Computed values

Cu1 Ni3 Sr3 in No. 63 by r2SCAN => average Bader charge of Sr 1.19 e, average Bader charge of Ni -0.98 e, average Bader charge of Cu -0.63 e
Hg1 Se1 Te2 Zn2 in No. 156, I atom occupying a Se lattice site (next to 4 Zn), substitution level 1/6 by HSE06 => ΔE_sub 1.18 eV
SrCo2Ge2 in I4/mmm by r2SCAN => avg. on-site spring constant k of Sr 85 N/m, avg. on-site spring constant k of Co 143 N/m, avg. on-site spring constant k of Ge 148 N/m
Hf8Al in I4/mmm by r2SCAN => average Bader volume of Hf 21.3 Å^3, average Bader volume of Al 23.1 Å^3
ZrGe (zirconium monogermanide) in No. 63 by r2SCAN => average Bader volume of Zr 15.6 Å^3, average Bader volume of Ge 21.9 Å^3
Ge1 O5 V2 in No. 70 by r2SCAN+U => ρ_calc 4.42 g/cm^3
Au1 Bi1 Ca1 Sr1 in No. 216 by r2SCAN+rVV10 => Au 5d electron count per atom (filled states) 9.9, occupied Au 5d band center relative to the valence band maximum -4.18 eV, Bi 6s electron count per atom (filled states) 1.8, occupied Bi 6s band center relative to the valence band maximum -10.73 eV, Bi 6p electron count per atom (filled states) 4.7, occupied Bi 6p band center relative to the valence band maximum -2.06 eV
Ag1 As3 Sn2 in No. 9 by r2SCAN+rVV10 => ΔHf -0.03 eV atom⁻¹